half-Heusler AuSnY (No. 216) was studied in r²SCAN, where its bulk modulus equals 89 GPa.
Within r2SCAN+U, buetschliite-type K₂MnO₆Se₂ is found to have a bulk modulus of 54 GPa.
Within r²SCAN, BaHf4N6 (Cmcm) is found to have a bulk modulus of 193 GPa.
Within rVV10, HfZr3Br8 (R3m) is found to have a bulk modulus of 37 GPa.